First-principles data

Calculations on CdBiS2Cl in C2/m with PET-OMAD-S (machine-learned potential) yield a cell volume V of 465.4 Å³, a number of atoms in the cell of 20 and a volume per atom of 23.27 Å³.

Calculations on Li2CuInF8 in Cmmm with r²SCAN yield a cell volume V of 267.8 Å³ and a number of atoms in the cell of 24.

Calculations on Na2CrMoS4 in R-3m with r²SCAN yield a cell volume V (hexagonal axes) of 439.9 Å³, a number of atoms in the cell of 24 and a volume per atom of 18.33 Å³.

With r²SCAN, we obtain for La2Rh2Au in Cmmm a cell volume V of 232.1 Å³ and a number of atoms in the cell of 10.